Calculations on Zr₄AgAu₃ (P4mm, #99) with r²SCAN yield an atomic volume of 19.9 A^3/atom. Calculations on BaBi₅ (Immm, #71) with r²SCAN+rVV10 yield an atomic volume of 34.3 A^3/atom. With r²SCAN, we obtain for KLiTlBi (R3m) an atomic volume of 33.6 A^3/atom. With MACE-MPA-0 (machine-learned potential), we obtain for Cu₂HgSnSeTe₃ (Cm, #8) an atomic volume of 29.8 A^3/atom.